Calculated properties

Ta4Ru5Al (#123); DFT (r2SCAN); density of states at the Fermi level with spin-orbit coupling: 0.63 per eV per atom; cohesive energy with SOC: 6.93 eV per atom
SrNiIrP2 (#119); DFT (r2SCAN); density of states at the Fermi level with spin-orbit coupling: 0.60 per eV per atom
Ti3Pd2Pt (P4/mmm); DFT (r2SCAN); density of states at the Fermi level with spin-orbit coupling: 0.73 per eV per atom
HfRuGe2 (#55); DFT (r2SCAN); density of states at the Fermi level with spin-orbit coupling: 0.37 per eV per atom
MnAg3Au4 (#139); DFT (r2SCAN); density of states at the Fermi level with spin-orbit coupling: 0.29 per eV per atom
Ba2PdAu (#225); DFT (r2SCAN); density of states at the Fermi level with spin-orbit coupling: 0.51 per eV per atom
MnPd4Au7 (#2); DFT (r2SCAN); density of states at the Fermi level with spin-orbit coupling: 0.36 per eV per atom
Y5NiIr4 (P4/mmm); DFT (r2SCAN); density of states at the Fermi level with spin-orbit coupling: 0.44 per eV per atom; cohesive energy with SOC: 5.79 eV per atom
Pt9CuIn2 (#123); DFT (r2SCAN); density of states at the Fermi level with spin-orbit coupling: 1.00 per eV per atom
La6As2PTe3 (C2/m); r2SCAN+rVV10; density of states at the Fermi level with spin-orbit coupling: 0.43 per eV per atom
MnPdAu4 (C2/m); DFT (r2SCAN); density of states at the Fermi level with spin-orbit coupling: 0.33 per eV per atom
SrAgAu2Ga2 (#164); DFT (r2SCAN); density of states at the Fermi level with spin-orbit coupling: 0.35 per eV per atom